DFT results

Calculations on Mg2Sn3PbAs4 [Pm, #6] with DFT (PBEsol) yield a unit cell volume (10 atoms) of 241.7 Å³ and a volume per atom of 24.17 Å³. Calculations on Nb8CuNi3Al12 [R-3m] with DFT (r2SCAN) yield a unit cell volume (hexagonal axes, 72 atoms) of 1070 Å³. With PET-OMat-S (machine-learned potential), we obtain for CdTiN2 [I41/amd, #141] a unit cell volume of 187.4 Å³ and a number of formula units Z of 4. With DFT (r2SCAN), we obtain for KZn4BiAs2 [R-3m] a unit cell volume (hexagonal axes) of 577.7 Å³, a number of formula units Z of 3 and a volume per atom of 24.07 Å³. Calculations on Ba2Pd4Sn3Bi [P-4m2, #115] with DFT (PBEsol) yield a unit cell volume (10 atoms) of 242.7 Å³. Calculations on RbK2ReO4 [I-4] with SevenNet-0 (machine-learned potential) yield a unit cell volume of 333.3 Å³ and a number of formula units Z of 2. With DFT (PBEsol), we obtain for HfTiV4Mn6 [I4/mmm, #139] a unit cell volume of 293.9 Å³ and a number of atoms in the cell of 24. Calculations on cubic MoC [Fm-3m] with DFT (PBE) yield a unit cell volume (Z = 4) of 83.37 Å³. Calculations on ZrFeZn5 [P4/mmm, #123] with PET-OMat-S (machine-learned potential) yield a unit cell volume (Z = 1) of 115.0 Å³. With DFT (r2SCAN), we obtain for RbAlO2 [I-42d] a unit cell volume (Z = 4) of 247.4 Å³. Calculations on Ag2AuIn [P4/mmm, #123] with SevenNet-0 (machine-learned potential) yield a unit cell volume (Z = 1) of 75.74 Å³. With DFT (PBEsol), we obtain for cubic caesium silver indium chloride a unit cell volume of 1119 Å³, a number of atoms in the cell of 40 and a volume per atom of 27.98 Å³. Calculations on Au3Cu [Cmmm, #65] with DFT (PBEsol) yield a unit cell volume of 124.8 Å³ and a number of atoms in the cell of 8. Calculations on MgBeI4 [I41/a, #88] with DFT (r2SCAN) yield a unit cell volume (24 atoms) of 912.2 Å³. Calculations on LiRuIn2 [Fm-3m, #225] with DFT (PBE) yield a unit cell volume of 281.8 Å³, a number of atoms in the cell of 16 and a volume per atom of 17.61 Å³. Calculations on 2H-VS2 [P63/mmc] with r2SCAN+D3(BJ) yield a unit cell volume of 104.8 Å³ and a number of atoms in the cell of 6. Calculations on V7SiO20 [P-1, #2] with r2SCAN+U yield a unit cell volume (56 atoms) of 772.8 Å³. With SG4, we obtain for CsCl-type PdAl a unit cell volume of 28.17 Å³ and a number of atoms in the cell of 2. Calculations on YPaAl2C3 [Pmn21, #31] with DFT (r2SCAN) yield a unit cell volume of 201.5 Å³, a number of formula units Z of 2 and a volume per atom of 14.39 Å³. With DFT (r2SCAN), we obtain for Ca2AgBiS4 [P21/m] a unit cell volume of 365.4 Å³, a number of formula units Z of 2 and a volume per atom of 22.84 Å³. With DFT (PBEsol), we obtain for AgInBr2I2 [P1, #1] a unit cell volume of 225.1 Å³ and a number of formula units Z of 1. Calculations on MoReTe4 [P-6m2, #187] with rev-vdW-DF2 yield a unit cell volume (6 atoms) of 152.9 Å³. Calculations on InGaTe2 [I4/mcm, #140] with DFT (r2SCAN) yield a unit cell volume of 494.8 Å³, a number of atoms in the cell of 16 and a volume per atom of 30.93 Å³. Calculations on Tl12NFBr8 [P4/m, #83] with SevenNet-l3i5 (machine-learned potential) yield a unit cell volume (Z = 1) of 772.3 Å³.